MgBi2Te4 (R-3m), +1.2% shear strain between [0001] and [1-100] / SevenNet-l3i5+D3(BJ) (machine-learned potential) (remark: without LO-TO splitting) / highest Γ-point phonon frequency 186 cm^-1
Cs2NaTmBr6 (Fm-3m) / r²SCAN+rVV10 / m*_DOS (electrons) 3.5 m0 / N_c at room temperature 1.6e+20 per cm³ / energy offset of the second conduction band from the first 0.00 eV / hole effective mass 1.8 m0 / hole DOS effective mass 6.8 m0 / N_V (300 K) 4.5e+20 per cm³